First-principles data

P-type carriers in vanadium diphosphide (VP₂) [No. 12] was studied in r2SCAN+SOC (remark: The undoped crystal's own electrons and holes change the coefficient by 10 μV/K or more up to 10²¹ per cm³ at 300 K, up to 10²¹ at 600 K and up to 10²¹ at 900 K, and the second set's often at heavier doping and lower temperature too. Those values, of which some even have their sign reversed, hang on the overlap, and on giving electrons and holes the same relaxation time. r2SCAN can close a real gap. HSE06 gives these bands no gap), where its S at carrier concentration 1e+18 cm⁻³ and T = 600 K equals -10 μV K⁻¹, its S at carrier concentration 1e+19 cm⁻³ and T = 600 K equals -9 μV K⁻¹, its S at carrier concentration 1e+20 cm⁻³ and T = 600 K equals -1 μV K⁻¹ and its S at carrier concentration 1e+21 cm⁻³ and T = 600 K equals 50 μV K⁻¹.
Within r2SCAN+SOC, n-type carriers in ordered Mg₀.₅Hg₀.₂₅Cd₀.₂₅Se [No. 121] is found to have a S at carrier concentration 1e+18 cm⁻³ and T = 600 K of -346 μV K⁻¹, a S at carrier concentration 1e+19 cm⁻³ and T = 600 K of -165 μV K⁻¹ and a S at carrier concentration 1e+20 cm⁻³ and T = 600 K of -52 μV K⁻¹.
N-type carriers in Rb₃PdF₅ [No. 127] was studied in r2SCAN+SOC (remark: The electrons are so heavy that they may hop rather than move in bands, which the calculation assumes), where its S at carrier concentration 1e+18 cm⁻³ and T = 600 K equals -802 μV K⁻¹, its S at carrier concentration 1e+19 cm⁻³ and T = 600 K equals -604 μV K⁻¹, its S at carrier concentration 1e+20 cm⁻³ and T = 600 K equals -405 μV K⁻¹ and its S at carrier concentration 1e+21 cm⁻³ and T = 600 K equals -199 μV K⁻¹.
P-type carriers in SrLa₄Al₄TiO₁₅ [No. 65] was studied in r2SCAN+SOC, where its S at carrier concentration 1e+18 cm⁻³ and T = 600 K equals 794 μV K⁻¹, its S at carrier concentration 1e+19 cm⁻³ and T = 600 K equals 596 μV K⁻¹, its S at carrier concentration 1e+20 cm⁻³ and T = 600 K equals 398 μV K⁻¹ and its S at carrier concentration 1e+21 cm⁻³ and T = 600 K equals 205 μV K⁻¹.
Holes in ZnBeSe2 [Pna21] was studied in r2SCAN+SOC, where its S at carrier concentration 1e+18 cm⁻³ and T = 600 K equals 584 μV K⁻¹, its S at carrier concentration 1e+19 cm⁻³ and T = 600 K equals 388 μV K⁻¹, its S at carrier concentration 1e+20 cm⁻³ and T = 600 K equals 208 μV K⁻¹ and its S at carrier concentration 1e+21 cm⁻³ and T = 600 K equals 76 μV K⁻¹.
Within HSE06+SOC, p-type carriers in Ba₂GeO₂S₂ [No. 11] is found to have a S at carrier concentration 1e+18 cm⁻³ and T = 600 K of 683 μV K⁻¹, a S at carrier concentration 1e+19 cm⁻³ and T = 600 K of 485 μV K⁻¹, a S at carrier concentration 1e+20 cm⁻³ and T = 600 K of 286 μV K⁻¹ and a S at carrier concentration 1e+21 cm⁻³ and T = 600 K of 90 μV K⁻¹.
Within r2SCAN+SOC, p-type carriers in barite-type caesium perchlorate (remark: The holes are so heavy that they may hop rather than move in bands, which the calculation assumes) is found to have a S at carrier concentration 1e+18 cm⁻³ and T = 600 K of 917 μV K⁻¹, a S at carrier concentration 1e+19 cm⁻³ and T = 600 K of 718 μV K⁻¹, a S at carrier concentration 1e+20 cm⁻³ and T = 600 K of 520 μV K⁻¹ and a S at carrier concentration 1e+21 cm⁻³ and T = 600 K of 321 μV K⁻¹.
Within r2SCAN+SOC, n-type carriers in yttrium zirconate pyrochlore is found to have a S at carrier concentration 1e+18 cm⁻³ and T = 600 K of -554 μV K⁻¹, a S at carrier concentration 1e+19 cm⁻³ and T = 600 K of -357 μV K⁻¹, a S at carrier concentration 1e+20 cm⁻³ and T = 600 K of -173 μV K⁻¹ and a S at carrier concentration 1e+21 cm⁻³ and T = 600 K of -51 μV K⁻¹.